We ran DFT-r2SCAN on monoclinic Hf₂ZrTa₂Fe₂Os₅Ir₃Al₅ in C2, monoclinic and found that its unit cell volume (40 atoms) is 594.0 Å³ and its volume per atom is 14.85 Å³.
We ran BEEF-vdW on VPb in P213 and found that its unit cell volume (Z = 4) is 159.3 Å³.
When chalcopyrite zinc tin phosphide in I4̄2d, tetragonal is calculated with DFT (LDA), the unit cell volume (Z = 4) is 346.3 Å³.
When cubic RuIr₇ in Fm3̄m, cubic is calculated with mBEEF, the unit cell volume (Z = 4) is 433.4 Å³.